First-principles data

La4AlN3 in I4mm was studied in r2SCAN meta-GGA, where its γ (most stable face and termination) equals 0.77 J m-2 and its work function of the most stable termination of the lowest-energy surface equals 2.18 eV.
Pd₆Te in R3̄m was studied in r2SCAN meta-GGA, where its γ (most stable face and termination) equals 0.31 J m-2 and its work function of the most stable termination of the lowest-energy surface equals 4.55 eV.